Calculated properties

| Compound | Space group | Case | Functional | Remark | Hole effective mass (harmonic mean over directions) [m_0] |
|---|---|---|---|---|---|
| C10H14O4Pt | P-1 | -2.4% biaxial strain in the (001) plane, other dimensions held | r²SCAN+D3(BJ) | doubtful | 2.075 |
| Zn2GaAl3O8 | R-3m | - | r²SCAN | doubtful | 0.914 |
| In3Al2As3Sb2 | R3m | - | TASK | - | 0.163 |
| RbAlC2O6 | R-3 | - | r²SCAN+D3(BJ) | doubtful | 4.094 |